Computed values

Within r2SCAN, Hf<sub>3</sub>Zn<sub>2</sub> [P4/mmm] is found to have an absorptive part of the interband relative permittivity at 3 eV of 15 and an absorptive part of the interband relative permittivity at 5 eV of 7.0.

Within PBEsol, La4Ir3Zn [Pmm2] is found to have an atomic volume of 23.8 Å³/atom.

TaRe<sub>3</sub>S<sub>4</sub>Te<sub>4</sub> [Pm] was studied in rev-vdW-DF2, where its D(E) averaged from about 0.4 eV below to about 0.4 eV above E<sub>F</sub> equals 0.242 states/eV per atom.

Within r2SCAN+rVV10, the (010) surface plane of In<sub>2</sub>AlPS<sub>3</sub> [Cm] is found to have a surface ionization potential of 6.02 eV.

BaAg<sub>3</sub>As<sub>2</sub> [C2/m] was studied in r2SCAN, where its second-order elastic constant C<sub>46</sub> equals 4.1 GPa.

Sc2NiZn [Amm2] (on the lattice of Y2NiZn) was studied in HSE06, where its lowest optical phonon frequency at Γ (imaginary shown as negative) equals 31.03 cm^-1.

Sc vacancy migration in wolframite-type ScTaO<sub>4</sub> (ion charge: 3, path: the easiest) was studied in HSE06 on a learned potential's paths, where its migration energy ΔE<sub>m</sub> equals 2.38 eV.

Within r2SCAN+U, SrPuO<sub>2</sub>Br [P2<sub>1</sub>/m] is found to have an EFG V<sub>zz</sub> (Sr) of 7.34 ×10²¹ V/m², an EFG asymmetry (Sr) of 0.61, an absolute value of the nuclear quadrupole coupling constant of strontium of 54.2 MHz, a highest ν<sub>NQR</sub>(Sr) of 8.75 MHz, an EFG V<sub>zz</sub> (Br) of 3.55 ×10²¹ V/m² and an EFG asymmetry (Br) of 0.18.

KTlZnCl<sub>4</sub> [P2<sub>1</sub>/m] was studied in HSE06, where its theoretical bandgap energy equals 5.35 eV.

Within r2SCAN, calciotantite (CaTa<sub>4</sub>O<sub>11</sub>) is found to have a bulk modulus B<sub>0</sub> of 189 GPa.

Within r2SCAN, Sc/Y site exchange in Y<sub>3</sub>ScCu<sub>4</sub> [P4/mmm] (charge: 0) is found to have a formation energy of a pair of neighbouring anti-site defects of 0.03 eV.

Within SCAN+rVV10, Ba<sub>3</sub>V<sub>2</sub>O<sub>7</sub> [I4/mmm] (magnetic ordering: ferromagnetic) (remark: doubtful: it includes the strain energy of another functional's geometry) is found to have a heat of formation of -3.09 eV atom⁻¹.

K<sub>2</sub>Y<sub>2</sub>ZrSe<sub>6</sub> [C2/m] was studied in r2SCAN+rVV10, where its ΔE<sub>hull</sub> equals 12 meV atom⁻¹, its atomization energy per atom equals 4.89 eV atom⁻¹ and its calculated density equals 4.17 g/cm³.

YRh<sub>2</sub>B<sub>2</sub> [Fddd] was studied in r2SCAN, where its bulk modulus B<sub>0</sub> equals 185 GPa.

NiSnTeO6 [P-31c] (at 600 K) was studied in r2SCAN+U, where its cubic force at classical thermal amplitudes (% of harmonic) equals 18, its percentage share of four-phonon interactions in the scattering of heat-conducting phonons equals 5 and its percent of lattice heat conduction due to interband phonon tunneling equals 5.

Within r2SCAN, La<sub>2</sub>YPd<sub>2</sub>AgIn<sub>3</sub> [Amm2] is found to have a N_5p(E<sub>F</sub>) of In in states/(eV·In atom) of 0.64.

RhIn<sub>2</sub> [P4/mmm] was studied in SevenNet-0 (machine-learned potential), where its stiffness matrix element C44 equals 11.95 GPa, its VRH Poisson's ratio equals 0.407, its longitudinal wave velocity of the polycrystalline aggregate equals 3.680 km s⁻¹, its polycrystalline transverse sound velocity equals 1.459 km s⁻¹ and its Debye temperature Θ<sub>D</sub> from the average sound velocity equals 176.3 K.

Li<sub>2</sub>CrCl<sub>4</sub> [C2/c] was studied in r2SCAN+U (remark: without LO-TO splitting), where its ω<sub>max</sub>(Γ) equals 357 cm^-1.

GeRu<sub>2</sub>O<sub>6</sub> [P2<sub>1</sub>/c] was studied in r2SCAN, where its maximum local magnetic moment equals 0.90 μB, its magnetisation μ<sub>0M</sub> equals 0.00 T and its energetic preference for ferromagnetism over the lowest-lying alternative ordering equals -114 meV per magnetic atom.

Within r2SCAN+U, Ca<sub>3</sub>LaCr<sub>2</sub>Ti<sub>2</sub>O<sub>12</sub> [P1] is found to have a separation of the two highest valence bands in the VBM spin channel of 0.06 eV.

A Va<sub>Zn</sub> center in Zn<sub>3</sub>SeS<sub>2</sub> [Cc] (Wyckoff position 4a (0.02, 0.24, 0.5)) was studied in r2SCAN with HSE06 band edges, where its (1-/2-) double acceptor level above the valence band equals 1.19 eV and its (1-/2-) double acceptor level below the conduction band equals 1.79 eV.

Within r2SCAN+rVV10, Pr<sub>3</sub>TiSb<sub>5</sub> [P6<sub>3</sub>/mcm] is found to have a wavelength of the reflectance dip of 520 nm and a reflectance at the local minimum of the reflection spectrum of 47 %.

Zr<sub>3</sub>PtCu<sub>2</sub>Al<sub>3</sub> [P-62m] was studied in PBEsol+SOC, where its a-axis resistivity at 300 K equals 69 uOhm cm and its ρ (I ∥ c) at 300 K equals 45 uOhm cm.

Within PBEsol, PdNi<sub>3</sub>Si<sub>2</sub> [P4mm] is found to have a bulk modulus B<sub>0</sub> of 207 GPa.

Within r2SCAN, LaCu2InGe [P4/nmm] is found to have a bulk resistivity times mean free path along the axis where the product is largest of 20.3 ×10⁻¹⁶ Ω m².

Fr4I3Cl [Cmmm, #65] was studied in r2SCAN+rVV10 shifted to the HSE06 gap, where its refractive index extrapolated to infinite wavelength equals 1.70, its electronic contribution to the dielectric constant equals 2.90, its n at 589 nm equals 1.74, its birefringence Δn at long wavelengths equals 0.004, its birefringence at 589 nm equals 0.004 and its constringence equals 29.

Within r2SCAN, Sc<sub>4</sub>SbPSe<sub>2</sub> [P2/m] is found to have an EFG V<sub>zz</sub> (Sb) of 1.46 ×10²¹ V/m², an EFG asymmetry (Sb) of 0.77, an absolute value of the nuclear quadrupole coupling constant of antimony of 19.1 MHz, a highest ν<sub>NQR</sub>(Sb) of 5.25 MHz, an EFG V<sub>zz</sub> (P) of 0.29 ×10²¹ V/m² and an EFG asymmetry (P) of 0.88.

LaY<sub>3</sub>Mg [C2/m] was studied in r2SCAN, where its shear modulus G equals 23.1 GPa, its tensile modulus equals 57.4 GPa, its Poisson's ratio equals 0.24, its calculated density equals 4.39 g/cm³, its bulk modulus equals 36.6 GPa and its universal anisotropy index A^U equals 1.1.

La<sub>8</sub>Ir<sub>3</sub> [R-3] was studied in r2SCAN, where its unscreened Drude plasma energy equals 1.83 eV, its smallest principal Drude plasma energy ħω_p equals 1.76 eV, its lowest plasmon frequency equals 10.30 eV, its localized surface plasmon resonance quality factor −ε<sub>1</sub>/ε<sub>2</sub> at 633 nm equals 0.29, its solar absorptance of an opaque sample equals 44 % and its daylight transmittance of a 10 nm film equals 35 %.

Within r2SCAN+rVV10 with HSE06 band edges, TiRe(100)/Y<sub>6</sub>WO<sub>12</sub>(01-12) (remark: this method failed a lab check: a barrier's change between two metals on one substrate) is found to have a φ<sub>Bn</sub> of 0.59 eV and a φ<sub>Bp</sub> of 3.82 eV.

marcasite-type FeP2 [Pnnm] was studied in r2SCAN, where its electronic contribution to the dielectric constant equals 18.4, its lattice contribution to the permittivity ε<sub>latt</sub> equals 12.1, its refractive index equals 4.28, its birefringence δ equals 0.366, its sub-gap reflectivity R equals 0.386 and its electronic polarisability equals 7.68 Å³ per formula unit.

ZrRuZn [P-62m] was studied in SCAN+rVV10, where its heat of formation equals -0.44 eV atom⁻¹.